Simulation summary

## scandium vanadium antimonide (Sc2V3Sb4) in I4/mmm
r²SCAN+rVV10 results
formation enthalpy: -0.32 eV atom⁻¹

## Y-Ru compound Y5Ru3 in I4/mcm
r2SCAN results
reflectivity for light of wavelength 450 nm: 60 %
reflectivity for light of wavelength 550 nm: 54 %
reflectivity for light of wavelength 633 nm: 56 %
reflectivity for light of wavelength 650 nm: 56 %

## C13H11CdNO7 in P-1
HSE06 results
calculated energy band gap: 3.92 eV

## CuAgS4O10 in P-1, in the CuAgSe4O10 lattice
rVV10 results
wavenumber of the lowest-lying optical phonon at the Brillouin zone centre (negative if imaginary): 43.99 1/cm

## DyCr6Ge6 in Amm2, (011) surface, ending in 2 Ge over Dy and, on the other side, ending in 2 Ge over 2 Cr
r2SCAN results
γ_avg: 1.28 J/m2
mean tensile surface stress averaged over in-plane directions: 0.2 N/m

## V6C5 in P3112
PBEsol results
plasma energy ħω_p along a: 2.4 eV
plasma frequency ω_p along c: 1.7 eV

## Y2(CN2)3 in C2/m, interstitial Cu
r²SCAN with HSE06 band edges results
ZPL energy for hole capture by the 0 charge state: 2.65 eV
Franck–Condon shift for hole capture at charge 0: 0.50 eV
mean phonon energy ħω for hole capture at q = 0: 67 meV
emission peak energy for radiative hole capture in charge state 0: 2.15 eV

## Sc4SeS2 in R-3m, (0001)-oriented surface, Sc termination above S
r2SCAN results
outward relaxation of surface Sc atoms relative to the slab center: -0.07 angstrom

## USe2Br in Cmcm
r²SCAN+rVV10 results
net magnetic moment μ: 0.00 μB/atom

## CdSiAs2 (cadmium silicon arsenide) in Cm
PBEsol results
electronic density of states near the Fermi level (within about 0.4 eV): 0.290 states/eV per atom
ΔE relative to the I-42d configuration: 168.2 meV per atom

## rubidium tin phosphide (Rb2SnP2) in Ibam
r²SCAN+rVV10 results
main component V_zz of the EFG tensor at Rb: 4.77 ×10²¹ V/m²
Rb quadrupolar asymmetry parameter η_Q: 0.86
magnitude of the Rb quadrupole coupling constant: 15.4 MHz
highest-frequency Rb NQR line: 8.61 MHz
main component V_zz of the EFG tensor at Sn: -1.78 ×10²¹ V/m²
Sn quadrupolar asymmetry parameter η_Q: 0.05

## La-Rh-Ir-In compound La6RhIrIn2 in R-3
r2SCAN results
CIELAB lightness L*: 79
colour parameter a*: 0.00
CIE b*: 6
CIELAB chroma C*: 6